DFT results

[r2SCAN meta-GGA] Al1 Ge3 Pt4 Sr2 (P4̄m2, tetragonal), neutral V_Pt center (site 1 of 3), supercell size: 30 atoms: mean radial displacement of the defect's first coordination shell (positive outward) = -0.032 Å, largest displacement of a host atom = 0.136 Å